Sr2LaWO6 (P-1)
functional: r2SCAN+U
electron density of states mass: 2.2 m_e
effective density of conduction states at 300 K: 8.2e+19 per cm³
distance to the next conduction band of its spin: 0.31 eV
hole mass: 10 m_e
hole density of states mass: 7.5 m_e
effective density of valence states at 300 K: 5.2e+20 per cm³